r²SCAN run on BrO3Rb (R3m) finished: avg. Bader vol. (Rb) = 25.9 Å^3, avg. Bader vol. (Br) = 13.4 Å^3, avg. Bader vol. (O) = 16.9 Å^3
r²SCAN run on BaIn2Sr2 (P4/mbm) finished: avg. Bader vol. (Ba) = 35.1 Å^3, avg. Bader vol. (Sr) = 22.9 Å^3, avg. Bader vol. (In) = 52.8 Å^3
r²SCAN run on IrSnY2 (P2_1/m) finished: avg. Bader vol. (Y) = 16.7 Å^3, avg. Bader vol. (Ir) = 32.1 Å^3, avg. Bader vol. (Sn) = 34.4 Å^3
r²SCAN run on Mg2Rh3 (C2/m) finished: avg. Bader vol. (Mg) = 6.6 Å^3, avg. Bader vol. (Rh) = 22.2 Å^3
r²SCAN run on AlB2Fe5Nb2 (P4/mbm) finished: avg. Bader vol. (Nb) = 12.3 Å^3, avg. Bader vol. (Fe) = 12.4 Å^3, avg. Bader vol. (Al) = 5.8 Å^3, avg. Bader vol. (B) = 8.0 Å^3
r²SCAN run on Ba2O6RhTi (Fm-3m) finished: avg. Bader vol. (Ba) = 20.2 Å^3, avg. Bader vol. (Rh) = 10.7 Å^3, avg. Bader vol. (Ti) = 7.0 Å^3, avg. Bader vol. (O) = 11.6 Å^3
r²SCAN+rVV10 run on Na2S·5H2O (Cmcm) finished: avg. Bader vol. (Na) = 8.7 Å^3, avg. Bader vol. (O) = 19.2 Å^3, avg. Bader vol. (H) = 2.2 Å^3, avg. Bader vol. (S) = 33.0 Å^3
r²SCAN run on SrS2O7 (P-1) finished: avg. Bader vol. (Sr) = 18.1 Å^3, avg. Bader vol. (S) = 3.8 Å^3, avg. Bader vol. (O) = 18.2 Å^3